Calculated properties

Formula & Space group & System & Functional & Result \\
\hline
TiNb2Co & Imm2 & on the lattice of TiMo2Co & DFT-HSE06 & theoretical bandgap energy 0.00 eV \\
wurtsalt ZnZrN2 & P3m1 & Co on Zr's site, in equilibrium with the phases into which the crystal would decompose & r²SCAN with HSE06 band edges & charge-state +3 formation energy (E_F at the VB maximum) 3.06 eV; charge-state +2 formation energy (E_F at the VB maximum) 3.28 eV; charge-state +1 formation energy (E_F at the VB maximum) 3.55 eV; charge-state 0 formation energy (E_F at the VB maximum) 4.08 eV; charge-state -1 formation energy (E_F at the VB maximum) 4.81 eV; charge-state -2 formation energy (E_F at the VB maximum) 6.12 eV \\
Al2Au2MgSr & P-3m1 & - & DFT-r2SCAN & unscreened Drude plasma frequency ħω_p 5.54 eV; lowest unscreened intraband plasma energy over electric-field directions 1.83 eV; lowest plasmon energy 8.34 eV; −ε_1/ε_2 at 633 nm 0.20; fraction of incident sunlight absorbed by an opaque specimen 36 %; luminous transmittance of a 10 nm thick film 31 % \\
InAgHf2 & P4/mmm & - & HISS & lowest Γ-point phonon frequency excluding acoustic modes (imaginary reported as negative) 79.32 cm^-1 \\